AMSET without the carriers' screening of phonons (r2SCAN's bands fitted to HSE06's, with spin-orbit coupling) gives La3Cu3Sb4 (I-43d) a ratio of POP to total scattering rate for electrons in the pristine crystal at room temperature of 97 %, an n-type power factor anisotropy at room temperature (AMSET, best-axis peak over worst-axis value at the same doping) of 1.0, an AMSET power factor at room temperature and optimal electron doping along the most favourable axis of 26.4 μW/(cm K²), an AMSET n-type conductivity at room temperature for n = 10¹⁹ cm⁻³ of 648 S/cm and a μ_e (n = 10¹⁹ cm⁻³, 300 K, AMSET) of 405 cm² V⁻¹ s⁻¹.